## tetragonal Ge1 Mo1 O6 Sn1 [P4₂nm], at 600 K
r²SCAN results
lattice thermal conductivity (a): 5.3 W/(m K)
lattice thermal conductivity (b): 5.3 W/(m K)
lattice thermal conductivity (c): 6.0 W/(m K)

## trigonal Ba3 Ca1 O9 Ru2 [P-3m1], at 300 K
r²SCAN results
lattice thermal conductivity (a): 4.3 W/(m K)
lattice thermal conductivity (b): 4.3 W/(m K)
lattice thermal conductivity (c): 3.7 W/(m K)

## CuAl2-type Ta₂Ni, at 600 K
r²SCAN results
remark: metallic, and in good metals electrons carry most of the heat; by r2SCAN, their part is 18 W/(m K) at 300 K; the lattice part leaves out scattering by electrons, so may be too high
lattice thermal conductivity: 9.3 W/(m K)
isotopically pure lattice thermal conductivity: 9.5 W/(m K)
lattice thermal conductivity in 100 nm grains: 6.4 W/(m K)
lattice thermal diffusivity: 3.5 mm²/s
isochoric heat capacity: 2.64 MJ/(m³ K)
heat capacity weighted anharmonic linewidth percent of frequency: 0.89

## orthorhombic Cs1 S4 Si1 Tb1 [P2₁2₁2₁], at 300 K
r2SCAN+rVV10 results
lattice thermal conductivity: 1.1 W/(m K)
isotopically pure lattice thermal conductivity: 1.1 W/(m K)
lattice thermal conductivity in 100 nm grains: 0.87 W/(m K)
lattice thermal diffusivity: 0.77 mm²/s
isochoric heat capacity: 1.39 MJ/(m³ K)
heat capacity weighted anharmonic linewidth percent of frequency: 2.0

## monoclinic Ca2 Li4 Mg1 N6 Si2 [C2/m], at 300 K
r²SCAN results
lattice thermal conductivity: 7.2 W/(m K)
isotopically pure lattice thermal conductivity: 7.4 W/(m K)
lattice thermal conductivity in 100 nm grains: 5.5 W/(m K)
lattice thermal diffusivity: 2.7 mm²/s
isochoric heat capacity: 2.67 MJ/(m³ K)
heat capacity weighted anharmonic linewidth percent of frequency: 2.3

## iridarsenite (IrAs₂), at 600 K
r²SCAN results
lattice thermal conductivity: 14 W/(m K)
isotopically pure lattice thermal conductivity: 14 W/(m K)
lattice thermal conductivity in 100 nm grains: 8.0 W/(m K)
lattice thermal diffusivity: 6.1 mm²/s
isochoric heat capacity: 2.30 MJ/(m³ K)
heat capacity weighted anharmonic linewidth percent of frequency: 0.50

## rhombohedral Ga1 In1 O6 Zn3 [R3m], at 600 K
r²SCAN results
lattice thermal conductivity (a): 12 W/(m K)
lattice thermal conductivity (b): 12 W/(m K)
lattice thermal conductivity (c): 6.3 W/(m K)

## orthorhombic Ni1 O4 Se1 [Cmcm], at 600 K
r2SCAN+U results
lattice thermal conductivity (a): 6.3 W/(m K)
lattice thermal conductivity (b): 4.8 W/(m K)
lattice thermal conductivity (c): 4.5 W/(m K)

## monoclinic Ag3 Ge1 P7 [P2₁/m], at 300 K
r²SCAN results
lattice thermal conductivity: 2.2 W/(m K)
isotopically pure lattice thermal conductivity: 2.2 W/(m K)
lattice thermal conductivity in 100 nm grains: 1.4 W/(m K)
lattice thermal diffusivity: 1.2 mm²/s
isochoric heat capacity: 1.89 MJ/(m³ K)
heat capacity weighted anharmonic linewidth percent of frequency: 2.1

## monoclinic O3 Sr1 V1 [P2₁/m], at 300 K
r2SCAN+U results
lattice thermal conductivity (a): 4.2 W/(m K)
lattice thermal conductivity (b): 6.5 W/(m K)
lattice thermal conductivity (c): 3.2 W/(m K)

## V2O3 [P-1], at 600 K
r2SCAN+U results
lattice thermal conductivity (a): 8.3 W/(m K)
lattice thermal conductivity (b): 6.6 W/(m K)
lattice thermal conductivity (c): 5.9 W/(m K)

## monoclinic B2 S4 Sr1 [P2₁/c], at 600 K
r²SCAN results
lattice thermal conductivity (a): 0.96 W/(m K)
lattice thermal conductivity (b): 1.3 W/(m K)
lattice thermal conductivity (c): 1.6 W/(m K)

## monoclinic N6 Si2 Sr5 [C2/c], at 300 K
r²SCAN results
lattice thermal conductivity: 1.6 W/(m K)
isotopically pure lattice thermal conductivity: 1.6 W/(m K)
lattice thermal conductivity in 100 nm grains: 1.4 W/(m K)
lattice thermal diffusivity: 0.85 mm²/s
isochoric heat capacity: 1.93 MJ/(m³ K)
heat capacity weighted anharmonic linewidth percent of frequency: 2.4

## orthorhombic Al2 Ca5 P6 [Pbam], at 300 K
r²SCAN results
lattice thermal conductivity: 4.4 W/(m K)
isotopically pure lattice thermal conductivity: 4.5 W/(m K)
lattice thermal conductivity in 100 nm grains: 3.2 W/(m K)
lattice thermal diffusivity: 2.6 mm²/s
isochoric heat capacity: 1.69 MJ/(m³ K)
heat capacity weighted anharmonic linewidth percent of frequency: 1.4

## orthorhombic O3 Sr1 Ta1 [Pnma], at 300 K
r²SCAN results
remark: metallic, and in good metals electrons carry most of the heat; the lattice part leaves out scattering by electrons, so may be too high
lattice thermal conductivity (a): 5.8 W/(m K)
lattice thermal conductivity (b): 6.0 W/(m K)
lattice thermal conductivity (c): 5.9 W/(m K)

## monoclinic Cr1 Li2 O4 V1 [C2/m], at 300 K
r2SCAN+U results
lattice thermal conductivity (a): 6.0 W/(m K)
lattice thermal conductivity (b): 14 W/(m K)
lattice thermal conductivity (c): 12 W/(m K)

## orthorhombic K2 O3 Pb1 [Pnma], at 300 K
r²SCAN results
lattice thermal conductivity: 1.6 W/(m K)
isotopically pure lattice thermal conductivity: 1.6 W/(m K)
lattice thermal conductivity in 100 nm grains: 1.4 W/(m K)
lattice thermal diffusivity: 0.80 mm²/s
isochoric heat capacity: 1.97 MJ/(m³ K)
heat capacity weighted anharmonic linewidth percent of frequency: 5.0

## MnAl2TiO6 [R3], at 300 K
r2SCAN+U results
lattice thermal conductivity: 10 W/(m K)
isotopically pure lattice thermal conductivity: 10 W/(m K)
lattice thermal conductivity in 100 nm grains: 5.9 W/(m K)
lattice thermal diffusivity: 3.3 mm²/s
isochoric heat capacity: 3.08 MJ/(m³ K)
heat capacity weighted anharmonic linewidth percent of frequency: 1.7

## ZrSnO4 [C2/c], at 300 K
r²SCAN results
lattice thermal conductivity (a): 8.1 W/(m K)
lattice thermal conductivity (b): 4.6 W/(m K)
lattice thermal conductivity (c): 7.0 W/(m K)

## rhombohedral Al1 Gd1 O3 [R-3c], at 600 K
r²SCAN results
lattice thermal conductivity (a): 3.2 W/(m K)
lattice thermal conductivity (b): 3.2 W/(m K)
lattice thermal conductivity (c): 4.1 W/(m K)

## triclinic Ca2 O7 V2 [P-1], at 300 K
r²SCAN results
lattice thermal conductivity: 2.5 W/(m K)
isotopically pure lattice thermal conductivity: 2.5 W/(m K)
lattice thermal conductivity in 100 nm grains: 2.1 W/(m K)
lattice thermal diffusivity: 1.0 mm²/s
isochoric heat capacity: 2.34 MJ/(m³ K)
heat capacity weighted anharmonic linewidth percent of frequency: 3.4

## monoclinic Bi1 O4 Ru1 [C2/c], at 600 K
r²SCAN results
lattice thermal conductivity: 2.7 W/(m K)
isotopically pure lattice thermal conductivity: 2.7 W/(m K)
lattice thermal conductivity in 100 nm grains: 2.3 W/(m K)
lattice thermal diffusivity: 0.88 mm²/s
isochoric heat capacity: 3.12 MJ/(m³ K)
heat capacity weighted anharmonic linewidth percent of frequency: 4.9

## hexagonal Ag1 La3 S7 Si1 [P6₃], at 300 K
r²SCAN results
lattice thermal conductivity (a): 1.6 W/(m K)
lattice thermal conductivity (b): 1.6 W/(m K)
lattice thermal conductivity (c): 3.7 W/(m K)

## triclinic Ca4 N4 Ti1 [P-1], at 300 K
r²SCAN results
lattice thermal conductivity: 4.7 W/(m K)
isotopically pure lattice thermal conductivity: 4.7 W/(m K)
lattice thermal conductivity in 100 nm grains: 3.5 W/(m K)
lattice thermal diffusivity: 2.2 mm²/s
isochoric heat capacity: 2.13 MJ/(m³ K)
heat capacity weighted anharmonic linewidth percent of frequency: 2.0

## tetragonal Mg1 O6 Pt1 Te1 [P4₂nm], at 600 K
r²SCAN results
lattice thermal conductivity: 12 W/(m K)
isotopically pure lattice thermal conductivity: 12 W/(m K)
lattice thermal conductivity in 100 nm grains: 7.5 W/(m K)
lattice thermal diffusivity: 3.4 mm²/s
isochoric heat capacity: 3.45 MJ/(m³ K)
heat capacity weighted anharmonic linewidth percent of frequency: 1.7

## BaFe2(PO4)2 [P1], at 600 K
r2SCAN+U results
lattice thermal conductivity (a): 2.0 W/(m K)
lattice thermal conductivity (b): 2.1 W/(m K)
lattice thermal conductivity (c): 1.2 W/(m K)

## monoclinic La2 Mn1 O6 [C2/c], at 300 K
r2SCAN+U results
lattice thermal conductivity: 3.0 W/(m K)
isotopically pure lattice thermal conductivity: 3.0 W/(m K)
lattice thermal conductivity in 100 nm grains: 2.4 W/(m K)
lattice thermal diffusivity: 1.3 mm²/s
isochoric heat capacity: 2.30 MJ/(m³ K)
heat capacity weighted anharmonic linewidth percent of frequency: 3.0

## orthorhombic Ba1 Dy2 Mn1 O5 [Pnma], at 600 K
r2SCAN+U results
lattice thermal conductivity: 1.9 W/(m K)
isotopically pure lattice thermal conductivity: 1.9 W/(m K)
lattice thermal conductivity in 100 nm grains: 1.7 W/(m K)
lattice thermal diffusivity: 0.68 mm²/s
isochoric heat capacity: 2.80 MJ/(m³ K)
heat capacity weighted anharmonic linewidth percent of frequency: 6.6

## chalcopyrite CdSiAs₂, at 300 K
r²SCAN results
lattice thermal conductivity: 7.7 W/(m K)
isotopically pure lattice thermal conductivity: 7.8 W/(m K)
lattice thermal conductivity in 100 nm grains: 3.0 W/(m K)
lattice thermal diffusivity: 4.9 mm²/s
isochoric heat capacity: 1.58 MJ/(m³ K)
heat capacity weighted anharmonic linewidth percent of frequency: 0.99

## AgHgF4 [I4/mcm], at 300 K
r²SCAN results
lattice thermal conductivity: 2.1 W/(m K)
isotopically pure lattice thermal conductivity: 2.1 W/(m K)
lattice thermal conductivity in 100 nm grains: 1.7 W/(m K)
lattice thermal diffusivity: 0.78 mm²/s
isochoric heat capacity: 2.67 MJ/(m³ K)
heat capacity weighted anharmonic linewidth percent of frequency: 7.0

## tetragonal ordered Ba₀.₂₅Sr₂.₇₅AlO₄F [P422], at 300 K
r²SCAN results
lattice thermal conductivity (a): 1.7 W/(m K)
lattice thermal conductivity (b): 1.7 W/(m K)
lattice thermal conductivity (c): 1.4 W/(m K)

## MnCrF4 [P21/c], at 300 K
r2SCAN+U results
lattice thermal conductivity (a): 4.5 W/(m K)
lattice thermal conductivity (b): 3.0 W/(m K)
lattice thermal conductivity (c): 2.8 W/(m K)